Calculated properties

Task: estimate the DFT (PBEsol) result for VSi3 (Pm-3n).
Answer: volume of the unit cell 105.8 Å³ and number of atoms in the cell 8